First-principles data

Formula, Space group, Functional, Remark, Net magnetic moment [μB/formula unit]
Ra2GdWO6, "P-6m2, #187", r²SCAN+U, the magnetic order is undecided, 2.67
TaMoC, "P4/nmm, #129", DFT-r2SCAN, -, 0.00